Computed values

According to DFT (r2SCAN), VCr2Ge (P4_2/mmc, No. 131) has a small-sphere absorption in water over the 400–700 nm range of 10 μm²/μm³ and a small-sphere absorption in water over the 700–1350 nm range of 3.3 μm²/μm³.

According to r²SCAN+rVV10, C26H19N3O6 (C2, No. 5) has a bulk modulus K of 13 GPa.